DFT results

r²SCAN+rVV10 run on Ag₂Bi₂NpS₆ [C2/m] finished: formation energy = -0.72 eV per atom
DFT-r2SCAN run on ScHf₂ZrOs₄ [I4/mmm] finished: formation energy = -0.68 eV per atom
DFT-r2SCAN run on SrZrN₂ [R3̄m] finished: formation energy = -1.56 eV per atom
vdW-DF2 run on tetragonal TlInSe₂ [I4/mcm] finished: formation energy = -0.55 eV per atom
DFT-PBEsol run on Y₂Sc₆Sb₃As₅ [Imm2] finished: formation energy = -1.22 eV per atom
MS2 run on Pd₂ZrGa [Fm3̄m] finished: formation energy = -0.76 eV per atom
DFT-r2SCAN run on Li5ReO5 [C2/m] finished: formation energy = -2.02 eV per atom
r²SCAN+rVV10 run on Ag3Cd3Ga11Te20 [R3] finished: formation energy = -0.37 eV per atom
DFT-PBEsol run on Nb₅Be₂Si [I4/mcm] finished: formation energy = -0.34 eV per atom
DFT-r2SCAN run on LiY₂TaO₆ [R3] finished: formation energy = -3.38 eV per atom
optB88-vdW run on CaIrGaZn [R3m] finished: formation energy = -0.45 eV per atom
DFT-r2SCAN run on Gd₂IrO₅ [C2/m] finished: formation energy = -2.67 eV per atom
DFT-r2SCAN run on ZrPdZn₁₁ [C2/m] finished: formation energy = -0.23 eV per atom
r²SCAN+D3(BJ)-ATM run on ScAlWO₆ [P3̄1c] finished: formation energy = -2.92 eV per atom
r²SCAN+rVV10 run on Fr₂LiPmI₆ [Fm3̄m] finished: formation energy = -1.66 eV per atom
DFT-HSE06 run on SnPbW₂S₈ [P1] (remark: doubtful: it includes the strain energy of another functional's geometry) finished: formation energy = -0.21 eV per atom